Computed values

[HSE06 + spin-orbit coupling] TlAgI2 in I4/mcm, holes: S at carrier concentration 1e+18 cm⁻³ and T = 300 K = 423 μV K⁻¹, S at carrier concentration 1e+19 cm⁻³ and T = 300 K = 232 μV K⁻¹, S at carrier concentration 1e+20 cm⁻³ and T = 300 K = 85 μV K⁻¹, S at carrier concentration 1e+21 cm⁻³ and T = 300 K = 62 μV K⁻¹